Formula, Space group, Theory, Result
In3Al2GaN5P, Cm, GGA-PBEsol, unit-cell volume 344.8 Å³; number of atoms in the cell 24
Nb2NdCsO7, Pmc2_1, r²SCAN, unit-cell volume 337.5 Å³; number of formula units Z 2
PtK2, Fm-3m, PET-OMAD-S (machine-learned potential), unit-cell volume (Z = 4) 418.5 Å³
BaWS4, I41/a, GGA-PBEsol, unit-cell volume 659.1 Å³; number of formula units Z 4; volume per atom 27.46 Å³
PtTe, R-3m, SevenNet-l3i5 (machine-learned potential), "unit-cell volume (hexagonal axes, 12 atoms) 283.8 Å³; volume per atom 23.65 Å³"
BaSrHg4, F-43m, r²SCAN, unit-cell volume 698.9 Å³; number of formula units Z 4
Cd2Pd5Mg, I4/mmm, PET-MAD-S 1.6 (machine-learned potential), unit-cell volume 257.9 Å³; number of atoms in the cell 16; volume per atom 16.12 Å³
CaCN2, R-3m, GGA-PBEsol, "unit-cell volume (hexagonal axes, Z = 3) 171.7 Å³"